## La3Ag2In9 (#71)
r2SCAN results
closest In–In contact distance: 2.85 Å
nearest-neighbour Ag–In distance: 2.86 Å
nearest-neighbour La–Ag distance: 3.42 Å
nearest-neighbour La–In distance: 3.43 Å